Crystal, Space group, Theory, Remark, Result
SmB5C, P4mm, HSE12s, another spin order may be lower, magnetic moment 5.95 μB per formula unit
LiO₁₂Re₄, I4/mmm, r2SCAN meta-GGA, -, magnetic moment 0.00 μB per formula unit
FeAgNi, I4mm, PBEsol+SOC, another spin order may be lower, net moment 3.25 μB/formula unit
AlLiMg₂O₄, Cmmm, r2SCAN meta-GGA, -, net magnetic moment 0.00 μB per formula unit
Fe₈MnPd₃, Pmmm, WC, another spin order may be lower, total magnetic moment 26.13 μB/formula unit
L12 Co₃Ta, -, r2SCAN meta-GGA, -, net moment 1.82 μB/formula unit
Ga₂O₄Sn, Ama2, r2SCAN meta-GGA, -, net moment m per formula unit 0.00 μ_B
BaCuSbF, P4/nmm, r²SCAN+rVV10, -, total spin moment 0.00 μB per formula unit
Sc2Hf3Ir3Cu2Sn2Sb3, P3m1, r2SCAN meta-GGA, -, net moment 0.00 μB/formula unit
F₂NpO₂, R3̄m, r²SCAN+D3(BJ), other calculations of this phase find no net moment, total spin moment per formula unit 1.0 μB
ErTa, P6̄m2, PBEsol+U, another spin order may be lower, net moment 3.03 μB/formula unit
BiO₆PtTi, C2, r²SCAN+rVV10, -, total spin moment per formula unit 0.00 μB
O3-CoO₂, -, r²SCAN+U, -, total spin moment 0.00 μB per formula unit
Ba₂Sc₂Se₅, Pnma, r2SCAN meta-GGA, -, total magnetic moment per formula unit 0.00 μB
LiSr4BiTe3, Pnma, r²SCAN+rVV10, -, magnetic moment per formula unit 0.00 μB
Ba₂GaGe, Amm2, r2SCAN meta-GGA, -, total spin moment 0.00 μB per formula unit
N₂O, Pnma, optB86b-vdW, -, net magnetic moment 0.00 μB per formula unit
NiFe, C2/m, DFT (PBEsol), -, net moment m per formula unit 3.26 μ_B
CRu₂V₂, P6₃/mmc, r2SCAN meta-GGA, -, net magnetic moment 1.12 μB per formula unit
Ge₂TeThY₂, Pmmn, r2SCAN meta-GGA, -, magnetic moment per formula unit 0.00 μB
Mn₃SiTi₂, P6₃/mmc, r2SCAN meta-GGA, the magnetic order is undecided, magnetic moment 1.18 μB per formula unit
C₄Mo₂Re₂Sc, P3̄m1, r2SCAN meta-GGA, -, total spin moment per formula unit 0.00 μB
CGa₂Mn₂Y, P4/mmm, r2SCAN meta-GGA, -, magnetic moment 0.00 μB/formula unit
Ca2VO3, Immm, HISS, -, total magnetic moment 0.00 μB per formula unit